Computed values

[PBE+D3(BJ)] ordered Al₂S₁.₅Se₁.₅ in #10: volume of the unit cell (10 atoms) = 197.9 Å³
[DFT (PBEsol)] MgAg₂SiTe₄ in #82: volume of the unit cell = 485.5 Å³, number of atoms in the cell = 16, volume per atom = 30.34 Å³
[DFT (r2SCAN)] CoPtGeSi in #31: volume of the unit cell (Z = 2) = 112.0 Å³
[PBE+U] Gd₂Rh₅B₄ in #69: volume of the unit cell = 609.0 Å³, number of formula units Z = 4
[SevenNet-0 (machine-learned potential)] YGaO₃ in #140: volume of the unit cell (20 atoms) = 225.2 Å³
[DFT (PBE)] NiFe2 in Fm-3m: volume of the unit cell = 165.2 Å³, number of formula units Z = 4
[MACE-MPA-0 (machine-learned potential)] LuInGa2O6 in Cm: volume of the unit cell (Z = 2) = 258.7 Å³, volume per atom = 12.93 Å³
[hybrid DFT (HSE06)] NaN₃ in #12: volume of the unit cell = 118.9 Å³, number of atoms in the cell = 8
[DFT (PBE)] AuCuSnBi in #156: volume of the unit cell (Z = 1) = 91.97 Å³, volume per atom = 22.99 Å³
[DFT (r2SCAN)] CsTl2TaS4 in P-421c: volume of the unit cell = 505.3 Å³, number of atoms in the cell = 16
[r2SCAN+rVV10] Sr3La3ScSe8 in R-3m: volume of the unit cell (hexagonal axes) = 1350 Å³, number of atoms in the cell = 45
[rigid-ion Morse (force field)] tetragonal SrTiO₃ in #140 (remark: doubtful): volume of the unit cell = 241.4 Å³, number of atoms in the cell = 20
[EAM (force field)] Ti₄CoCu in #123 (remark: doubtful: it relaxed to a cell whose proportions differ from the given one's by over 8%): volume of the unit cell (Z = 1) = 93.37 Å³
[DFT (PBEsol)] Mg2CrWO8 in Amm2: volume of the unit cell = 304.1 Å³, number of formula units Z = 2
[DFT (r2SCAN)] CaZn₂P₂ in #164: volume of the unit cell = 95.19 Å³, number of formula units Z = 1, volume per atom = 19.04 Å³
[DFT (r2SCAN)] Ti₂WPd in #225: volume of the unit cell = 247.7 Å³, number of formula units Z = 4
[PBE+D3(BJ)] β-Sb₂Te₃ in #12: volume of the unit cell (Z = 4) = 616.8 Å³, volume per atom = 30.84 Å³
[MS2] CrAs2 in P63/mmc: volume of the unit cell = 100.8 Å³, number of atoms in the cell = 6
[SevenNet-0 (machine-learned potential)] Ge2MgSe2Te in Immm: volume of the unit cell (12 atoms) = 289.2 Å³
[DFT (r2SCAN)] CrRe₂O₈ in #164: volume of the unit cell = 168.1 Å³, number of atoms in the cell = 11, volume per atom = 15.28 Å³
[DFT (r2SCAN)] Sc3RuPt2 in P-3m1: volume of the unit cell = 102.8 Å³, number of formula units Z = 1
[HSE06+D3(BJ)] Ti₂NbSnS₈ in #10: volume of the unit cell (Z = 1) = 227.0 Å³
[DFT (PBEsol)] SnO2 in P6222: volume of the unit cell = 203.4 Å³, number of formula units Z = 3
[PBEsol+D3(BJ)] ordered Cd₀.₅Zn₀.₅Cl₂ in #12: volume of the unit cell (24 atoms) = 523.8 Å³